DFT results

Al₂CuO₄ (I4₁/amd)
functional: Boltzmann equation in r2SCAN+U
relative contribution of phonon coherences to the lattice thermal conductivity at 300 K (BTE, r2SCAN+U): 13.00 %
r2SCAN+U BTE mode-averaged phonon linewidth normalized by frequency at 300 K: 2.60 %

Ag₂Ra₄O₇ (P2₁/c)
functional: Boltzmann equation in r2SCAN+U
relative contribution of phonon coherences to the lattice thermal conductivity at 300 K (BTE, r2SCAN+U): 13.12 %
κL,max/κL,min at 300 K from the r²SCAN+U phonon BTE: 1.13
minimum over directions of the lattice thermal conductivity κl at 300 K from Boltzmann transport using r2SCAN with a Hubbard U correction: 1.81 W/mK
mean relative phonon linewidth at 300 K (r2SCAN+U): 5.3 %
isotropically averaged lattice contribution to the thermal conductivity at 300 K (DFT+U, r2SCAN functional): 1.89 W/mK